Computed values

| crystal | symmetry | theory | result |
|---|---|---|---|
| Cd3HgTe2S2 | Cm | Stillinger-Weber (force field) | unit cell volume 465.9 Å³; number of formula units Z 2 |
| CaAl2P2 | R-3m | DFT (LDA) | unit cell volume (hexagonal axes, Z = 3) 307.7 Å³ |
| La12Cu5Al | Immm | DFT-r2SCAN | conventional cell volume 1071 Å³; number of atoms in the cell 36 |
| CaNiGe | Pnma | DFT-r2SCAN | cell volume (Z = 4) 213.7 Å³ |